First-principles data

According to r2SCAN+D3(BJ), MgZn2Al2O6 (space group R3m) has a directionally averaged hole effective mass (harmonic mean) of 1.215 m_0.

At the r2SCAN level, RhSr3C4 (space group C2/m) shows an imaginary part of the interband dielectric function at 0.5 eV of 16, an imaginary part of the interband dielectric function at 0.75 eV of 8.0, an imaginary part of the interband dielectric function at 1 eV of 3.5, an imaginary part of the interband dielectric function at 1.25 eV of 2.7, an imaginary part of the interband dielectric function at 1.5 eV of 4.2 and an imaginary part of the interband dielectric function at 2 eV of 4.9.

According to r2SCAN, a-Zr0.68Si0.32 (remark: a learned potential made the glass) has a dens. of 5.85 g cm⁻³.

According to r2SCAN+rVV10, non-crystalline Se0.46Te0.24Sb0.23Ge0.07 (remark: a learned potential made the glass; this method failed its lab check; its conductivities tend to be low) has a 100 K thermal conductivity by the Allen-Feldman (AF) method of 0.137 W/(m·K), a 150 K thermal conductivity by the Allen-Feldman (AF) method of 0.143 W/(m·K), a 200 K thermal conductivity by the Allen-Feldman (AF) method of 0.146 W/(m·K), a 250 K thermal conductivity by the Allen-Feldman (AF) method of 0.147 W/(m·K), a 400 K thermal conductivity by the Allen-Feldman (AF) method of 0.149 W/(m·K) and a 500 K thermal conductivity by the Allen-Feldman (AF) method of 0.149 W/(m·K).

At the r2SCAN level, Ni3CoSi8 (space group Pm-3m) shows a mean on-site force constant Φ_ii of Co of 280 N/m, a mean on-site force constant Φ_ii of Ni of 227 N/m and a mean on-site force constant Φ_ii of Si of 186 N/m.

At the r2SCAN level, Cu2SrBaSe2F2 (space group P4mm) (remark: signs depend on the cell's orientation) shows an electro-optic tensor element r13 of 1.75 pm/V, an electro-optic tensor element r33 of -1.10 pm/V and an electro-optic tensor element r51 of 0.33 pm/V.

At the r2SCAN+SOC level, holes in Ba5Si8O21 (space group C2/c) (remark: The holes are so heavy that they may hop rather than move in bands, which the calculation assumes) shows a Seebeck coefficient S at T = 900 K and doping concentration 1e+18 cm⁻³ of 821 μV/K, a Seebeck coefficient S at T = 900 K and doping concentration 1e+19 cm⁻³ of 622 μV/K, a Seebeck coefficient S at T = 900 K and doping concentration 1e+20 cm⁻³ of 424 μV/K and a Seebeck coefficient S at T = 900 K and doping concentration 1e+21 cm⁻³ of 230 μV/K.

According to r2SCAN, a (110) slab of Pt5TaTi2 (space group Ibam) has a surface energy σ of 2.24 J/m².